intermetallic Ta2Co2Au (#127) by DFT-r2SCAN → mean Bader charge (Ta) 1.30 e, mean Bader charge (Co) -0.83 e, mean Bader charge (Au) -0.94 e
RbSbF5 (#1) by DFT-r2SCAN → mean Bader charge (Rb) 0.93 e, mean Bader charge (Sb) 2.78 e, mean Bader charge (F) -0.74 e
NiInTaSe3 (P21/m) by DFT-r2SCAN → mean Bader charge (Ni) 0.14 e, mean Bader charge (In) 0.64 e, mean Bader charge (Ta) 1.73 e, mean Bader charge (Se) -0.84 e
KSrYWO6 (#216) by DFT-r2SCAN → mean Bader charge (K) 0.84 e, mean Bader charge (Sr) 1.67 e, mean Bader charge (Y) 2.23 e, mean Bader charge (W) 3.18 e, mean Bader charge (O) -1.32 e
Hf2BSe (#166) by DFT-r2SCAN → mean Bader charge (Hf) 1.76 e, mean Bader charge (B) -2.21 e, mean Bader charge (Se) -1.31 e
Cu2CoB2O6 (P21/c) by r2SCAN+U → mean Bader charge (Cu) 1.23 e, mean Bader charge (Co) 1.46 e, mean Bader charge (B) 2.41 e, mean Bader charge (O) -1.46 e
potassium calcium copper chloride K2CaCu2Cl6 (#12) by r2SCAN+rVV10 → mean Bader charge (K) 0.88 e, mean Bader charge (Ca) 1.58 e, mean Bader charge (Cu) 0.60 e, mean Bader charge (Cl) -0.75 e
intermetallic MgPd4In (#65) by DFT-r2SCAN → mean Bader charge (Mg) 1.60 e, mean Bader charge (Pd) -0.54 e, mean Bader charge (In) 0.57 e